Simulation summary

At the r2SCAN+rVV10 level, La3Ge3Br2 (#12) shows a unit cell volume of 871.7 Å³ and a number of atoms in the cell of 32.
At the r2SCAN+rVV10 level, Ga3Ag4MgCa2 (#115) shows a unit cell volume of 208.2 Å³ and a number of formula units Z of 1.
According to r2SCAN+rVV10, ordered GaSb0.75As0.25 (#31) has a unit cell volume of 429.8 Å³ and a number of atoms in the cell of 16.
According to PBE, FeSc5Sb9 (#85) has a unit cell volume (Z = 2) of 717.9 Å³.
At the r2SCAN+rVV10 level, RhTl2KBr6 (#14) shows a unit cell volume (20 atoms) of 618.0 Å³ and a volume per atom of 30.90 Å³.
According to r2SCAN, RbCd3ZnPAs2 (Pmm2) has a unit cell volume of 203.3 Å³ and a number of formula units Z of 1.
At the PBEsol level, CGe (I212121) shows a unit cell volume (Z = 8) of 193.2 Å³ and a volume per atom of 12.07 Å³.
At the r2SCAN+rVV10 level, tin ditelluride (#186) shows a unit cell volume of 191.3 Å³, a number of atoms in the cell of 6 and a volume per atom of 31.88 Å³.